Simulation summary

crystal & symmetry & experiment & method & remark & result \\
\hline
L21 Co$_{2}$FeGe & - & saturation moment per atom 1.39 μB (at 4.2 or 5 K) & DFT-r2SCAN & - & largest site-resolved magnetic moment 3.12 Bohr magnetons; saturation magnetization 1.51 T; absolute DOS spin polarization at E$_{F}$ 100 %; E(lowest non-FM order) − E(FM) 179 meV per magnetic atom \\
MgCoGe & P4/nmm & - & DFT-r2SCAN & the magnetic order is undecided & largest site-resolved magnetic moment 0.36 Bohr magnetons; saturation magnetization 0.00 T; absolute DOS spin polarization at E$_{F}$ 0.00 %; E(lowest non-FM order) − E(FM) -1 meV per magnetic atom \\
Mn3Co & Immm & - & DFT-r2SCAN & the magnetic order is undecided & largest site-resolved magnetic moment 3.49 Bohr magnetons; saturation magnetization 0.00 T; absolute DOS spin polarization at E$_{F}$ 0.00 %; E(lowest non-FM order) − E(FM) -215 meV per magnetic atom \\
SrFeAsO & P21/m & - & DFT-r2SCAN & - & largest site-resolved magnetic moment 3.62 Bohr magnetons; saturation magnetization 0.00 T; absolute DOS spin polarization at E$_{F}$ 0.00 %; E(lowest non-FM order) − E(FM) -223 meV per magnetic atom \\
CrRu4Ga2Al & I41/amd & - & DFT-r2SCAN & - & largest site-resolved magnetic moment 2.42 Bohr magnetons; saturation magnetization 0.15 T; absolute DOS spin polarization at E$_{F}$ 51 %; E(lowest non-FM order) − E(FM) 15 meV per magnetic atom \\
Mn$_{3}$Fe$_{3}$Co$_{2}$Ni$_{4}$ & Pmm2 & - & DFT-r2SCAN & - & largest site-resolved magnetic moment 3.74 Bohr magnetons; saturation magnetization 2.26 T; absolute DOS spin polarization at E$_{F}$ 63 %; E(lowest non-FM order) − E(FM) 13 meV per magnetic atom \\
Mn$_{2}$GaGe & I4mm & - & DFT-r2SCAN & - & largest site-resolved magnetic moment 3.53 Bohr magnetons; saturation magnetization 0.00 T; absolute DOS spin polarization at E$_{F}$ 28 %; E(lowest non-FM order) − E(FM) -161 meV per magnetic atom \\
Ni$_{3}$O$_{4}$ & Cmmm & - & r²SCAN+U & - & largest site-resolved magnetic moment 1.66 Bohr magnetons; saturation magnetization 0.00 T; E(lowest non-FM order) − E(FM) -105 meV per magnetic atom \\
UHf$_{4}$N$_{6}$ & Cmcm & - & DFT-r2SCAN & - & largest site-resolved magnetic moment 1.79 Bohr magnetons; saturation magnetization 0.00 T; absolute DOS spin polarization at E$_{F}$ 0.00 %; E(lowest non-FM order) − E(FM) -26 meV per magnetic atom \\
Gd$_{2}$HfO$_{5}$ & Cmcm & - & DFT-HSE06 & - & largest site-resolved magnetic moment 6.84 Bohr magnetons; saturation magnetization 0.00 T; E(lowest non-FM order) − E(FM) -2 meV per magnetic atom \\
CsMn$_{2}$SbBr$_{2}$ & P$\bar{1}$ & - & r²SCAN+rVV10 & - & largest site-resolved magnetic moment 4.34 Bohr magnetons; saturation magnetization 0.00 T; absolute DOS spin polarization at E$_{F}$ 0.00 %; E(lowest non-FM order) − E(FM) -132 meV per magnetic atom \\
YMn2GaZr2N6 & Cm & - & DFT-HSE06 & - & largest site-resolved magnetic moment 3.84 Bohr magnetons; saturation magnetization 0.00 T; E(lowest non-FM order) − E(FM) -140 meV per magnetic atom \\
MgFeGa & Cmcm & - & DFT-r2SCAN & - & largest site-resolved magnetic moment 2.53 Bohr magnetons; saturation magnetization 0.00 T; absolute DOS spin polarization at E$_{F}$ 0.00 %; E(lowest non-FM order) − E(FM) -37 meV per magnetic atom \\
Zr$_{8}$Ge$_{7}$MoO$_{32}$ & I$\bar{4}$ & - & DFT-PBEsol & - & largest site-resolved magnetic moment 0.88 Bohr magnetons; saturation magnetization 0.00 T; E(lowest non-FM order) − E(FM) -3 meV per magnetic atom \\
Ba$_{4}$FeZnN$_{2}$ & P4/mmm & - & DFT-r2SCAN & the magnetic order is undecided & largest site-resolved magnetic moment 2.55 Bohr magnetons; saturation magnetization 0.15 T; absolute DOS spin polarization at E$_{F}$ 19 %; E(lowest non-FM order) − E(FM) 1 meV per magnetic atom \\
juangodoyite Na$_{2}$Cu(CO$_{3}$)$_{2}$ & - & - & r²SCAN+U & the magnetic order is undecided & largest site-resolved magnetic moment 0.69 Bohr magnetons; saturation magnetization 0.09 T; E(lowest non-FM order) − E(FM) 0.0 meV per magnetic atom \\